MgSc2O (R3m)
functional: GGA-PBEsol
lowest optical-branch frequency at the BZ center (negative for an imaginary mode): 112.2 1/cm

BaAg2Te2 (P-3m1)
functional: WC
lowest optical-branch frequency at the BZ center (negative for an imaginary mode): 33.16 1/cm

Pb3SnS2Se2 (R-3m)
functional: GGA-PBEsol
lowest optical-branch frequency at the BZ center (negative for an imaginary mode): 31.88 1/cm

Sr<sub>2</sub>Rh<sub>4</sub>NiP<sub>3</sub> (P-4m2)
functional: MACE-MPA-0 (machine-learned potential)
lowest optical-branch frequency at the BZ center (negative for an imaginary mode): 53.97 1/cm